We ran MACE-MPA-0 (machine-learned potential) on YAlN2 [P4/mmm] and found that its cell volume V (4 atoms) is 49.21 Å³ and its volume per atom is 12.30 Å³.

When Ba4Zn2In [R-3m] is calculated with r²SCAN, the cell volume V (hexagonal axes) is 847.5 Å³ and the number of atoms in the cell is 21.

We ran AM05 on Ni4GeSi3 [Cmc21] and found that its cell volume V is 386.0 Å³ and its number of formula units Z is 4.

When ScV6Sn6 [P6/mmm] is calculated with GGA-PBE, the cell volume V is 239.3 Å³, the number of atoms in the cell is 13 and the volume per atom is 18.41 Å³.

When half-Heusler HfPtPb is calculated with PET-OMAD-S (machine-learned potential), the cell volume V is 261.8 Å³ and the number of atoms in the cell is 12.

We ran MACE-MPA-0 (machine-learned potential) on In5AlP6 [P-4m2] and found that its cell volume V is 307.0 Å³ and its number of formula units Z is 1.

When monoclinic barium bismuth oxide [C2/m] is calculated with SevenNet-0 (machine-learned potential), the cell volume V (20 atoms) is 344.5 Å³.

We ran GGA-PBEsol on YInCu2Te4 [P2/m] and found that its cell volume V (Z = 1) is 214.5 Å³ and its volume per atom is 26.81 Å³.

We ran r²SCAN on Cu12GeV4S16 [R3m] and found that its cell volume V (hexagonal axes) is 1911 Å³ and its number of formula units Z is 3.

We ran GGA-PBEsol on PbGeSeTe [P4/mmm] and found that its cell volume V is 111.8 Å³ and its number of formula units Z is 1.

When Rb2Cu2USe4 [C2/m] is calculated with r2SCAN+rVV10, the cell volume V is 465.5 Å³ and the number of formula units Z is 2.

When SnSi6C [Pm] is calculated with PET-OMat-S (machine-learned potential), the cell volume V (8 atoms) is 150.4 Å³.